orthorhombic AsB<sub>4</sub>N<sub>2</sub>P [Pmm2, orthorhombic] was studied in vdW-DF-cx, where its atomic volume equals 12.4 Å^3/atom. Within DFT (r2SCAN), Mg3InSn2 [Cmmm] is found to have a g(E<sub>F</sub>) of 0.39 per eV per atom. triclinic Co<sub>3</sub>Ga<sub>4</sub>O<sub>24</sub>P<sub>6</sub> [P-1, triclinic] was studied in r2SCAN+U, where its bulk modulus equals 126 GPa. Nb at the Zr position (Nb<sub>Zr</sub>) in lakargiite (CaO<sub>3</sub>Zr) was studied in DD-RSH-CAM, where its emission bandwidth at room temperature for hole capture by a center of charge 0 equals 0.77 eV. hexagonal Lu<sub>5</sub>Sn<sub>3</sub> [P6<sub>3</sub>/mcm, hexagonal] was studied in DFT (r2SCAN), where its average interband contribution to Im(ε) in the 800–2500 nm range equals 21. In experiments on Mg2O4Ti (cubic, Fd-3m), the refractive index is 1.959 (at 589 nm). triclinic Mg<sub>2</sub>O<sub>4</sub>Ti [P-1, triclinic] was studied in HSE06+BSE, where its binding energy of the first direct exciton equals 1.029 eV, its lowest bright exciton energy equals 3.605 eV and its real part of the complex refractive index at 589 nm with excitonic effects equals 2.124. Within hybrid DFT (HSE06), the (01-12) surface of rhombohedral Mg<sub>3</sub>N<sub>2</sub> [R-3c, rhombohedral] (outermost layer Mg, subsurface N, from the bulk band edges) is found to have a VBM depth below vacuum of 4.72 eV. Electrons in SnGe2F8 [C2/m] was studied in HSE06 with spin–orbit coupling, where its maximum S²σ/τ at room temperature equals 18 ×10¹⁰ W/(m K² s), its maximum S²σ/τ at 600 K equals 35 ×10¹⁰ W/(m K² s) and its maximum S²σ/τ at 900 K equals 51 ×10¹⁰ W/(m K² s).